Simulation summary

DD-RSH-CAM predicts that Cl on O's site in two-layer pseudowollastonite (CaSiO3) (C2/c) (site 8f at 0.23 0.4 0.39) has a (+/-) level relative to the valence band maximum of 6.41 eV and a (+/-) level's depth below the conduction band minimum of 2.51 eV.
r²SCAN gives silicon-site titanium in glassy O-Si-N (36.4 at.% Si and 18.2 at.% N, balance O) (mean over sites) (remark: the same calculation in HSE06 failed its lab check in oxides; a learned potential made the glass) a (+/0) level relative to the valence band maximum of -0.31 eV, an acceptor ionization energy (0/-) of 3.18 eV and a (-/2-) level relative to the valence band maximum of 4.11 eV.
HSE predicts that B on Al's site next to a vacancy of Al in wurtzite AlN (P63mc) (remark: B_Al–v_Al(+3) can rearrange into a lower defect; the host may rearrange around B_Al–v_Al(+3); B_Al–v_Al can rearrange into a lower defect) has a (3+/+) level relative to the valence band maximum of 0.24 eV and a (3+/+) level's depth below the conduction band minimum of 5.36 eV.
r2SCAN with HSE06 band edges predicts that a hydrogen interstitial in xenotime-type ScAsO4 (remark: further charges may be stable) has a (+/-) level relative to the valence band maximum of 4.34 eV and a (+/-) level's depth below the conduction band minimum of 1.66 eV.
HSE predicts that a chlorine–vacancy defect pair (Cl_O–V_Zr) in baddeleyite (ZrO2) (remark: Cl_O–v_Zr can rearrange into a lower defect) has a (-/3-) level relative to the valence band maximum of 2.01 eV and a (-/3-) level's depth below the conduction band minimum of 3.19 eV.
r2SCAN+rVV10 with HSE06 band edges gives a hydrogen interstitial in AgIn3P2Te2 (P-4m2) a (+/-) level relative to the valence band maximum of 0.57 eV and a (+/-) level's depth below the conduction band minimum of 0.15 eV.
HSE gives a carbon interstitial in glassy O-Hf-Si-N (18.2 at.% Hf, 18.2 at.% Si and 18.2 at.% N, balance O) (mean over sites) (remark: this method failed its lab check in oxides; a learned potential made the glass) an acceptor ionization energy (0/-) of 2.79 eV, a (0/-) level's depth below the conduction band minimum of 1.59 eV, a (-/2-) level relative to the valence band maximum of 2.61 eV, a (-/2-) level's depth below the conduction band minimum of 1.78 eV, a (2+/0) level relative to the valence band maximum of 2.27 eV and a (2+/0) level's depth below the conduction band minimum of 2.11 eV.
r2SCAN+rVV10 with HSE06 band edges predicts that N on O's site in Hg2GeO4 (Fddd) has an acceptor ionization energy (0/-) of 1.72 eV and a (0/-) level's depth below the conduction band minimum of 0.56 eV.
r2SCAN with HSE06 band edges predicts that Er on K's site in K4Er3ScO8 (R-3m) (site 3a at 0 0 0) (remark: further charges may be stable; 4f levels left out) has a (2+/+) level relative to the valence band maximum of 4.35 eV and a (2+/+) level's depth below the conduction band minimum of 1.15 eV.
HSE gives O vacancy in Mg5CdO6 (C2/m) (site 8j at 0.24 0.18 0.24) (remark: further charges may be stable) a (2+/+) level relative to the valence band maximum of 2.21 eV, a (2+/+) level's depth below the conduction band minimum of 2.34 eV, a (+/0) level relative to the valence band maximum of 2.66 eV and a donor ionization energy (+/0) of 1.90 eV.
r2SCAN with HSE06 band edges predicts that a hydrogen interstitial in La2SiO5 (C2/c) has a (+/-) level relative to the valence band maximum of 3.45 eV and a (+/-) level's depth below the conduction band minimum of 2.11 eV.
HSE gives tellurium-site nitrogen in KNaTe (Pnma) an acceptor ionization energy (0/-) of 2.30 eV and a (0/-) level's depth below the conduction band minimum of 0.60 eV.
r2SCAN+rVV10 with HSE06 band edges gives interstitial H in NaLi2CuBr4 (I-42m) a (+/0) level relative to the valence band maximum of 0.99 eV, a donor ionization energy (+/0) of 3.04 eV, an acceptor ionization energy (0/-) of 1.78 eV and a (0/-) level's depth below the conduction band minimum of 2.25 eV.
r2SCAN+rVV10 with HSE06 band edges gives molybdenum-site gallium in molybdenite (MoS2) (P63/mmc) (remark: further charges may be stable) an acceptor ionization energy (0/-) of 0.33 eV and a (0/-) level's depth below the conduction band minimum of 1.14 eV.
r2SCAN with HSE06 band edges predicts that Pm on Y's site in YScO3 (Ibca) (site 8e at 0 0.25 0.04) (remark: further charges may be stable; 4f levels left out) has an acceptor ionization energy (0/-) of 5.18 eV, a (0/-) level's depth below the conduction band minimum of 0.43 eV, a (-/2-) level relative to the valence band maximum of 5.25 eV and a (-/2-) level's depth below the conduction band minimum of 0.37 eV.
r2SCAN with HSE06 band edges gives oxygen-site fluorine in LuBi3O6 (R-3) (site 18f at 0.02 0.17 0.87) a (+/0) level relative to the valence band maximum of 2.77 eV.
r2SCAN with HSE06 band edges gives Be on Mg's site in MgBeSe2 (I-42d) a (+/0) level relative to the valence band maximum of 0.05 eV and a donor ionization energy (+/0) of 3.60 eV.
HSE predicts that tellurium-site nitrogen in MgZnTe2 (I-42d) has an acceptor ionization energy (0/-) of 0.11 eV and a (0/-) level's depth below the conduction band minimum of 2.68 eV.
HSE predicts that a hydrogen interstitial in CaMgGe (Pnma) has an acceptor ionization energy (0/-) of 0.00 eV and a (0/-) level's depth below the conduction band minimum of 0.29 eV.
r²SCAN gives a silver–chlorine defect pair (Ag_Zn–Cl_O) in wurtzite ZnO a (+/0) level relative to the valence band maximum of 0.12 eV.
HSE predicts that a vacancy on the cadmium sublattice in CdBe2Se3 (Fdd2) (remark: further charges may be stable) has a (2+/0) level relative to the valence band maximum of 0.31 eV, a (2+/0) level's depth below the conduction band minimum of 3.04 eV, a (0/2-) level relative to the valence band maximum of 0.95 eV and a (0/2-) level's depth below the conduction band minimum of 2.39 eV.
r2SCAN with HSE06 band edges predicts that a vacancy on the selenium sublattice in Al2GeSe (I-42d) (remark: further charges may be stable) has a (2+/0) level relative to the valence band maximum of 0.62 eV, a (2+/0) level's depth below the conduction band minimum of 1.19 eV, a (0/2-) level relative to the valence band maximum of 1.35 eV and a (0/2-) level's depth below the conduction band minimum of 0.46 eV.
DD-RSH-CAM gives a hydrogen interstitial in GaAl3N4 (P-43m) a (+/-) level relative to the valence band maximum of 3.68 eV and a (+/-) level's depth below the conduction band minimum of 1.81 eV.
HSE predicts that oxygen-site fluorine in SrTiSiO5 (C2/c) (site 4e at 0 0.06 0.25) (remark: further charges may be stable) has a (+/0) level relative to the valence band maximum of 3.97 eV and a donor ionization energy (+/0) of 0.55 eV.
DD-RSH-CAM predicts that Li on Mg's site in MgSb2O4 (P42/mbc) (remark: further charges may be stable) has an acceptor ionization energy (0/-) of 1.08 eV and a (0/-) level's depth below the conduction band minimum of 3.18 eV.
r2SCAN with HSE06 band edges gives Hf on Sn's site in HfSnSi2O7 (C2) (remark: further charges may be stable) a (2+/0) level relative to the valence band maximum of 3.05 eV and a (2+/0) level's depth below the conduction band minimum of 1.12 eV.
HSE predicts that a carbon–silicon defect pair (C_O–Si_Ga) in monoclinic Ga2O3 (remark: C_O–Si_Ga(+5) may not be converged) has a (5+/+) level relative to the valence band maximum of 2.11 eV and a (5+/+) level's depth below the conduction band minimum of 2.07 eV.
r2SCAN with HSE06 band edges gives a vacancy on the nitrogen sublattice in Zn2GeSiN4 (I-4) an acceptor ionization energy (0/-) of 3.57 eV and a (0/-) level's depth below the conduction band minimum of 0.43 eV.
HSE predicts that an oxygen self-interstitial in YBi(PO4)2 (I-4m2) has a (+/0) level relative to the valence band maximum of 0.74 eV, a donor ionization energy (+/0) of 5.50 eV, a (0/2-) level relative to the valence band maximum of 2.78 eV and a (0/2-) level's depth below the conduction band minimum of 3.46 eV.
r2SCAN with HSE06 band edges gives a lanthanum antisite on the niobium site in Ba2LaNbO6 (C2/m) (remark: further charges may be stable) a (-/2-) level relative to the valence band maximum of 1.33 eV and a (-/2-) level's depth below the conduction band minimum of 3.25 eV.
HSE predicts that a silicon self-interstitial in moganite (SiO2) has a (-/2-) level relative to the valence band maximum of 6.33 eV and a (-/2-) level's depth below the conduction band minimum of 1.44 eV.
r2SCAN with HSE06 band edges predicts that oxygen-site fluorine in layered perovskite BaLa2In2O7 (site 8j at 0.31 0.31 0.29) has a (+/-) level relative to the valence band maximum of 3.32 eV and a (+/-) level's depth below the conduction band minimum of 0.76 eV.